When Bi2ZnO4 (space group C2/m, No. 12) is calculated with r2SCAN+rVV10 shifted to the HSE06 gap, the refractive index extrapolated to infinite wavelength is 2.32, the high-frequency dielectric constant ε_∞ is 5.40, the refractive index at 589 nm is 2.42, the long-wavelength refractive-index anisotropy is 0.158, the birefringence value (Δn) at λ = 589 nm is 0.176 and the Abbe's number is 18.
When BaMgF4 (space group Cmc21) is calculated with r2SCAN meta-GGA (remark: signs depend on the cell's orientation), the r33 (ionic) is -0.92 pm/V, the r42 (ionic) is 0.72 pm/V, the r13 (ionic) is -0.60 pm/V, the r51 (ionic) is 0.22 pm/V and the r23 (ionic) is -0.25 pm/V.
When UPt2Al3 (space group P6/mmm, No. 191) is calculated with HISS (remark: not the ground state; doubtful; without LO-TO splitting), the highest phonon wavenumber at q = 0 (without LO–TO splitting) is 446 cm⁻¹.
When BaGd2Sc2O7 (space group P42/mnm, No. 136) is calculated with r2SCAN meta-GGA, the ΔE_hull is 0.0 meV per atom, the E_coh is 6.84 eV/atom and the density is 6.53 g/cm3.
When Sc3Zr3RhTe2 (space group P-62m) is calculated with r2SCAN meta-GGA, the ε″ (interband, 0.5 eV) is 62, the ε″ (interband, 0.75 eV) is 40, the ε″ (interband, 1 eV) is 37, the ε″ (interband, 1.25 eV) is 33, the ε″ (interband, 1.5 eV) is 23 and the ε″ (interband, 2 eV) is 15.
When ordered BeSe0.5Te0.5 (space group I-42d, No. 122) is calculated with HISS, the calculated VBM–CBM gap is 3.21 eV.
When the (100) surface of NiAu (space group P4/nmm) (11.3 Å film) is calculated with DFT (PBEsol), the vacuum work function is 4.94 eV.
We ran r2SCAN meta-GGA on Cs3RuF6 (space group C2/m, No. 12) and found that its μ_0M_s is 0.054 T.
When a nanosheet of PdSnSe4 is calculated with HSE06 hybrid DFT, the calculated widest gap in the density of states around E_F is 1.212 eV and the calculated HOMO-LUMO energy gap ΔE_HL is 1.212 eV.
We ran r2SCAN+rVV10 on fcc Cu(100) on cubic Y2Ti2O7(100) (remark: this method failed a lab check: work of separation) and found that its ideal work of separation (W_sep) is 0.872 J/m².
We ran r2SCAN meta-GGA on Sc2AgGe2 (space group P4/mbm, No. 127) and found that its ratio of absorption cross-section to particle volume for a small sphere suspended in water at wavelengths of 400 to 700 nm is 15 μm²/μm³ and its ratio of absorption cross-section to particle volume for a small sphere suspended in water at wavelengths of 700 to 1350 nm is 7.0 μm²/μm³.
When SrIrAlSi2 (space group I-4m2, No. 119) is calculated with r2SCAN meta-GGA, the ε″ (interband, 0.5 eV) is 27, the ε″ (interband, 0.75 eV) is 20, the ε″ (interband, 1 eV) is 17, the ε″ (interband, 1.25 eV) is 27, the ε″ (interband, 1.5 eV) is 20 and the ε″ (interband, 2 eV) is 19.